First-principles data

BGaTa2 in Cm, monoclinic was studied in MS-PBEl, where its conventional cell volume equals 118.6 Å³ and its number of atoms in the cell equals 8.
K2NiF4-type Rb2ZnF4 in I4/mmm was studied in DFT-HSE06, where its conventional cell volume (14 atoms) equals 240.8 Å³.
CaHg2O2 in C2/m, monoclinic was studied in DFT-r2SCAN, where its conventional cell volume (Z = 2) equals 183.8 Å³.
Within DFT-r2SCAN, alpha-quartz SiO2 in P3221 is found to have a conventional cell volume (Z = 3) of 113.8 Å³.
Within DFT-r2SCAN, PON in Pmmn is found to have a conventional cell volume (6 atoms) of 65.34 Å³.
Br4KLa in P4/mmm, tetragonal was studied in DFT-r2SCAN, where its conventional cell volume equals 206.0 Å³ and its number of formula units Z equals 1.
InNi2 in Fd-3m, cubic was studied in PET-OMat-S (machine-learned potential), where its conventional cell volume equals 335.9 Å³ and its number of formula units Z equals 8.
Within PET-OMAD-S (machine-learned potential), HfS8Ti2Zr in C2/m, monoclinic is found to have a conventional cell volume of 489.7 Å³ and a number of formula units Z of 2.
ZrGeO4 (zirconium orthogermanate) in Cmmm, orthorhombic was studied in DFT-HSE06, where its conventional cell volume (12 atoms) equals 132.6 Å³ and its volume per atom equals 11.05 Å³.
Al2As4In3Sb in R3m, rhombohedral was studied in DFT (LDA), where its conventional cell volume (hexagonal axes) equals 792.4 Å³ and its number of formula units Z equals 3.
C4MoSi2Zr in P3m1, trigonal was studied in HISS, where its conventional cell volume equals 97.91 Å³ and its number of formula units Z equals 1.
Li7Mn9O32Rh7 in Cm, monoclinic was studied in r²SCAN+U, where its conventional cell volume (110 atoms) equals 1140 Å³ and its volume per atom equals 10.36 Å³.
BiK2Na in Fm-3m, cubic was studied in r²SCAN+rVV10, where its conventional cell volume equals 591.7 Å³ and its number of atoms in the cell equals 16.
Within SevenNet-0+D3(BJ) (machine-learned potential), Ag2CoCs2MgS4 in C222, orthorhombic is found to have a conventional cell volume (20 atoms) of 500.2 Å³.
Within DFT-HSE06, AuHf2Mo in P4/mmm, tetragonal is found to have a conventional cell volume (Z = 1) of 75.40 Å³ and a volume per atom of 18.85 Å³.
B4Be2Y3 in P-3m1, trigonal was studied in r²SCAN+rVV10, where its conventional cell volume equals 121.0 Å³ and its number of atoms in the cell equals 9.